Electrons in KI (Fm-3m) was studied in HSE06+SOC, where its highest power factor over relaxation time (300 K) equals 2.3 ×10¹⁰ W/(m K² s), its highest power factor over relaxation time (600 K) equals 6.5 ×10¹⁰ W/(m K² s) and its highest power factor over relaxation time (900 K) equals 12 ×10¹⁰ W/(m K² s).
Within r2SCAN+U, F8 Na2 V1 Y1 (Cmmm) is found to have a magnetic moment of 0.17 μB/atom.